Q: What does r2SCAN give for double perovskite GdSr2SbO6 (remark: without LO-TO splitting)?
A: The highest phonon wavenumber at q = 0 (without LO–TO splitting) is 729 cm-1.

Q: What does MACE-MPA-0 (machine-learned potential) give for In5Ni (space group P4/mmm)?
A: The relative total energy (Pmma phase taken as zero) is 40.39 meV per atom.

Q: What does TASK give for AlInSe2 (space group I4/mcm)?
A: The TASK-calculated energy separation between the lowest direct gap and the fundamental gap is 0.19 eV.

Q: What does r2SCAN give for Sn2InZnBa (space group I-4m2)?
A: The volume-specific absorption cross-section σ_abs/V of a small sphere in H₂O (400–700 nm) is 13 μm²/μm³ and the volume-specific absorption cross-section σ_abs/V of a small sphere in H₂O (700–1350 nm) is 4.0 μm²/μm³.

Task: estimate the r2SCAN+rVV10 result for C28H16Cd2N4O8 (space group P-1).
Answer: effective mass of holes in a direction inclined at 19° to [1−10] 2.6 m_0 and effective mass of holes in a direction inclined at 7° to [110] 33 m_0

Task: estimate the r2SCAN result for Al2Cu4Sr3 (space group C2/m).
Answer: shear modulus 23.3 GPa, Young's modulus 59.2 GPa, Poisson's ratio ν 0.27, density ρ 4.62 g/cm3, bulk modulus of elasticity 40.2 GPa and universal anisotropy index A^U 1.4

Task: estimate the r2SCANh result for BaYb2CuO5 (space group Pnma).
Answer: ΔE_f -2.9 eV/atom

Task: estimate the r2SCAN+rVV10 result for a 3C-Ag (100)/cubic Ge (100) junction.
Answer: shortest film–substrate distance 2.66 Å and interface dipole -0.271 eV